DFT results

| crystal | theory | remark | result |
|---|---|---|---|
| monolayer SnO stacked on monolayer MoTeSe | HSE06 with r2SCAN's spin-orbit shift | - | computed energy gap of MoTeSe 1.59 eV; computed energy gap of SnO 3.96 eV |
| monolayer PtO2 stacked on monolayer HfSeS | HSE06 with r2SCAN's spin-orbit shift | - | computed energy gap of HfSeS 1.41 eV; computed energy gap of PtO2 3.43 eV |
| monolayer W0.5Mo0.5Te2 stacked on monolayer ZrSeS | HSE06 with r2SCAN's spin-orbit shift | unreliable, as it has next to no gap | computed energy gap of ZrSeS 1.376 eV; computed energy gap of W0.5Mo0.5Te2 1.286 eV |
| monolayer SnS2 stacked on monolayer MoSi2N4 | HSE06 with r2SCAN's spin-orbit shift | - | computed energy gap of MoSi2N4 2.40 eV; computed energy gap of SnS2 2.46 eV |
| MgBr2 on HfS2 | HSE06 with r2SCAN's spin-orbit shift | - | computed energy gap of HfS2 2.01 eV; computed energy gap of MgBr2 5.90 eV |
| monolayer Sb2Te3 stacked on monolayer PtO2 | HSE06 with r2SCAN's spin-orbit shift | - | computed energy gap of PtO2 3.429 eV; computed energy gap of Sb2Te3 0.718 eV |
| monolayer In2Se3-up stacked on monolayer BiI3 | HSE06 with r2SCAN's spin-orbit shift | - | computed energy gap of BiI3 2.164 eV; computed energy gap of In2Se3-up 1.504 eV |
| monolayer MgPSe3 stacked on monolayer ZrNI | HSE06 with r2SCAN's spin-orbit shift | - | computed energy gap of ZrNI 1.17 eV; computed energy gap of MgPSe3 3.04 eV |
| MoTeS on PtS2 | HSE06 with r2SCAN's spin-orbit shift | - | computed energy gap of PtS2 2.621 eV; computed energy gap of MoTeS 1.490 eV |
| monolayer SnS2 stacked on monolayer WSi2N4 | HSE06 with r2SCAN's spin-orbit shift | - | computed energy gap of WSi2N4 2.73 eV; computed energy gap of SnS2 2.46 eV |
| monolayer CdBr2 stacked on monolayer ZrS3 | HSE06 with r2SCAN's spin-orbit shift | - | computed energy gap of ZrS3 2.01 eV; computed energy gap of CdBr2 4.38 eV |
| MgI2 on GeSe | HSE06 with r2SCAN's spin-orbit shift | - | computed energy gap of GeSe 1.82 eV; computed energy gap of MgI2 4.25 eV |
| ZrSeS on WSe2 | HSE06 with r2SCAN's spin-orbit shift | - | computed energy gap of WSe2 1.72 eV; computed energy gap of ZrSeS 1.38 eV |
| monolayer PtSeTe stacked on monolayer PtSSe | HSE06 with r2SCAN's spin-orbit shift | - | computed energy gap of PtSSe 2.111 eV; computed energy gap of PtSeTe 1.131 eV |
| monolayer MoSe2 stacked on monolayer SnS2 | HSE06 with r2SCAN's spin-orbit shift | - | computed energy gap of SnS2 2.457 eV; computed energy gap of MoSe2 1.795 eV |